Calculated properties

crystal  symmetry  theory  temperature coefficient of resistance (TCR) at 300 K [% per K]  resistivity ρ at T = 77 K [uOhm cm]  ρ<sub>wire</sub> (8 nm, 300 K, best of three axes) [uOhm cm]  current-weighted electron mean free path at 300 K [nm]  transport relaxation time τ<sub>tr</sub> (Drude model, 300 K) [fs]  Wiedemann–Franz estimate of κ<sub>e</sub> at T = 300 K [W m⁻¹ K⁻¹]
Y2MgGe2  P4/mbm  r²SCAN  0.37  4.7  39  11  21  22
TaMoC  #129  r²SCAN  0.39  5.0  43  3.1  4.0  22
CaIr<sub>2</sub>Si<sub>2</sub>  #139  PBEsol+SOC  0.39  1.6  27  14  21  59
LaNiSi<sub>2</sub>  #63  r²SCAN  0.38  2.9  31  7.0  11  31
CaPd2Al3  P6/mmm  r²SCAN  0.38  2.7  20  9.8  13  37
tetradymite-type Hf<sub>2</sub>PTe<sub>2</sub>  #166  PBEsol+SOC  0.36  7.0  47  5.7  9.0  19
Ca<sub>3</sub>CuAg  #11  r²SCAN  0.35  4.4  31  9.5  18  34
211 MAX phase Ta<sub>2</sub>AlC  -  PBEsol+SOC  0.41  2.0  19  9.3  14  47
TaFeP  #62  PBEsol+SOC  0.40  5.5  81  7.9  31  14
YNi<sub>4</sub>As<sub>2</sub>  #136  r²SCAN  0.36  6.0  35  4.6  15  18
Sc<sub>3</sub>GeS<sub>2</sub>  #71  r²SCAN  0.39  1.8  30  10  15  39
YCo<sub>2</sub>Si<sub>2</sub>  #139  r²SCAN  0.40  1.2  17  13  24  60
Ca<sub>2</sub>Zn<sub>3</sub>Ga  #8  r²SCAN  0.35  4.3  34  9.2  12  31
Sc<sub>3</sub>PtGa<sub>5</sub>  #189  PBEsol+SOC  0.37  3.6  39  12  26  26
BaIrIn2  Cmcm  r²SCAN  0.34  7.7  41  6.5  10  20
Sc2InS  R3m  r²SCAN  0.36  5.9  41  6.6  12  22
Ni2AuGe4  R-3m  PBEsol+SOC  0.35  2.5  22  9.3  11  53
Pd5Au2In  I4/mmm  r²SCAN  0.35  1.6  31  27  32  88
Zr<sub>3</sub>Cu<sub>2</sub>Zn  #227  r²SCAN  0.35  49  260  0.88  3.6  3.0